Calculated properties

MgBeO2 (space group P3m1) by GGA-PBEsol → unit cell volume 37.70 Å³, number of formula units Z 1
Sc6TeS4 (space group C2/m) by r²SCAN → unit cell volume 438.8 Å³, number of atoms in the cell 22
Li2AgPSe3S (space group Cm) by GGA-PBEsol → unit cell volume 345.7 Å³, number of atoms in the cell 16
CaPd5As2 (space group I4/mmm) by r²SCAN → unit cell volume (16 atoms) 273.4 Å³, volume per atom 17.09 Å³
NdSBr (space group P21/c) by r2SCAN+rVV10 → unit cell volume 336.4 Å³, number of atoms in the cell 12
Mg2HgZnSe3S (space group Cm) by r²SCAN → unit cell volume (16 atoms) 401.9 Å³
vacancy-ordered double perovskite Rb2ZrCl6 (space group Fm-3m) by HSE → unit cell volume (36 atoms) 1118 Å³
Zr5In (space group Cmmm) by r²SCAN → unit cell volume (Z = 2) 273.3 Å³
Cu6Al (space group R-3m) by r²SCAN → unit cell volume (hexagonal axes) 251.2 Å³, number of atoms in the cell 21, volume per atom 11.96 Å³
Ge7Sn (space group P3m1) by GGA-PBE → unit cell volume 205.7 Å³, number of formula units Z 1
VNbO4 (space group Cmmm) by GGA-PBEsol → unit cell volume (Z = 2) 129.2 Å³, volume per atom 10.77 Å³
HoTiGe (space group P4/nmm) by r²SCAN → unit cell volume (Z = 2) 124.2 Å³
Rh2SiGe (space group Pmc21) by PET-OMAD-S (machine-learned potential) → unit cell volume (8 atoms) 113.0 Å³, volume per atom 14.13 Å³
Zn8PdSc15O32 (space group C2/m) by HSE → unit cell volume (Z = 2) 1329 Å³, volume per atom 11.87 Å³
L21 ScNi2Al by r2SCAN+rVV10 → unit cell volume 215.0 Å³, number of atoms in the cell 16
MgCN2 (space group P63/mmc) by GGA-PBEsol → unit cell volume 86.80 Å³, number of formula units Z 2, volume per atom 10.85 Å³
AlNbO4 (space group Cmcm) by r²SCAN → unit cell volume (24 atoms) 281.7 Å³
BC8 Ge by r²SCAN → unit cell volume 338.8 Å³, number of atoms in the cell 16
In2O3 (space group Cmc21) by r²SCAN → unit cell volume (20 atoms) 387.1 Å³
ZnGeO3 (space group Cm) by SevenNet-l3i5 (machine-learned potential) → unit cell volume 229.0 Å³, number of atoms in the cell 20, volume per atom 11.45 Å³
CaTi4O9 (space group P4) by r²SCAN → unit cell volume 156.8 Å³, number of atoms in the cell 14
La2Ni3PtSi2Ge2 (space group I212121) by r2SCAN+rVV10 → unit cell volume (Z = 4) 675.4 Å³
FeVO4 (space group F222) by PET-OMat-S (machine-learned potential) → unit cell volume (24 atoms) 278.1 Å³, volume per atom 11.59 Å³
Sr2Pt2Si3Ge3 (space group C2) by HSE → unit cell volume 389.4 Å³, number of atoms in the cell 20, volume per atom 19.47 Å³
Sb2Se2Te (space group R3m) by PET-MAD-S 1.6+D3(BJ) (machine-learned potential) → unit cell volume (hexagonal axes) 433.4 Å³, number of formula units Z 3, volume per atom 28.89 Å³
YHf2Co2 (space group I4/mmm) by r²SCAN → unit cell volume 190.2 Å³, number of formula units Z 2, volume per atom 19.02 Å³
SnSiGe2 (space group P3m1) by GGA-PBE → unit cell volume 310.2 Å³, number of formula units Z 3
Fe2CoNi3 (space group P2/m) by LDA → unit cell volume 61.62 Å³, number of atoms in the cell 6
Bi2GeTe4 (space group R-3m) by rev-vdW-DF2 → unit cell volume (hexagonal axes, 21 atoms) 682.9 Å³
Ag3SnF7 (space group Cm) by r²SCAN → unit cell volume (22 atoms) 314.2 Å³
NpFe4Al8 (space group I4/mmm) by r²SCAN → unit cell volume 381.9 Å³, number of atoms in the cell 26
BaLu2S4 (space group Fd-3m) by MACE-MPA-0 (machine-learned potential) → unit cell volume 1611 Å³, number of atoms in the cell 56, volume per atom 28.78 Å³